Computed values

Mg4Te3S (Pmm2) / r²SCAN+rVV10, for one domain at 0 K / magnitude of the longitudinal piezoelectric coefficient d33 along c 0.5 pC/N